Calculated properties

## Ga4Ni3Pt (R3)
DFT-r2SCAN results
L*: 79
a*: -1
CIELAB b*: 6
CIELAB chroma: 6

## Hf3N8ScZr4 (R-3m)
DFT-r2SCAN results
L*: 96
a*: -3
CIELAB b*: 12
CIELAB chroma: 12

## Cr2MoW (P4/mmm)
DFT-r2SCAN results
L*: 82
a*: -2
CIELAB b*: 1
CIELAB chroma: 3

## Cu2In5Mg4 (P2/m)
DFT-r2SCAN results
L*: 93
a*: 1
CIELAB b*: 2
CIELAB chroma: 2

## Al2AuPd (P4/mmm)
DFT-r2SCAN results
L*: 83
a*: 0.00
CIELAB b*: -1
CIELAB chroma: 1

## As3CuPd4Sr2 (P-4m2)
DFT-r2SCAN results
L*: 75
a*: 1
CIELAB b*: 5
CIELAB chroma: 5

## Ti2Zn3Zr3 (Immm)
DFT-r2SCAN results
L*: 78
a*: 0.00
CIELAB b*: -1
CIELAB chroma: 1

## Ag4Mg5Sn (P4/mmm)
DFT-r2SCAN results
L*: 93
a*: -1
CIELAB b*: 2
CIELAB chroma: 3

## MnNi2Rh (I-4m2)
DFT-r2SCAN results
L*: 85
a*: 0.00
CIELAB b*: 0.00
CIELAB chroma: 0.00

## AgAuGa4 (P4/mmm)
DFT-r2SCAN results
L*: 88
a*: -5
CIELAB b*: -6
CIELAB chroma: 8

## Y2Pt6B (R-3m)
DFT-r2SCAN results
L*: 81
a*: -1
CIELAB b*: -1
CIELAB chroma: 1

## Ag2AlZn4 (R-3m)
DFT-r2SCAN results
L*: 94
a*: 0.00
CIELAB b*: 1
CIELAB chroma: 1